Compound	Symmetry	Theory	Result
Sr4Ni2Pt6Si3Ge5	Fmm2	MACE-MPA-0 (machine-learned potential)	cell volume V 1531 Å³; number of formula units Z 4
FeSc2PuO8	Cmmm	r2SCAN+U	unit cell volume (Z = 2) 290.9 Å³
NdCuIn3	I4mm	r²SCAN	conventional cell volume (10 atoms) 236.8 Å³
La6CrO12	R-3	r²SCAN	unit cell volume (hexagonal axes, 57 atoms) 891.5 Å³
Al4NAsSb2	R3m	MACE-MPA-0 (machine-learned potential)	cell volume V (hexagonal axes, 24 atoms) 546.3 Å³
PtCu2Al3	P4/mmm	r²SCAN	unit-cell volume (6 atoms) 81.03 Å³; volume per atom 13.51 Å³
NbRu2RhAl2	P4mm	r²SCAN	unit cell volume 85.16 Å³; number of atoms in the cell 6
Nb4C3	Pm-3m	r²SCAN	volume of the conventional unit cell 87.99 Å³; number of formula units Z 1; volume per atom 12.57 Å³
MoWRu6Ge8	R3	r²SCAN	volume of the unit cell (hexagonal axes, 48 atoms) 700.5 Å³
hexagonal ZnTiO3	-	PET-OMat-S (machine-learned potential)	unit-cell volume (hexagonal axes, 30 atoms) 321.1 Å³
TiNb2B4	Immm	r²SCAN	unit-cell volume (Z = 2) 142.7 Å³
FePt	P-6m2	EAM (force field)	volume of the conventional unit cell (Z = 1) 24.82 Å³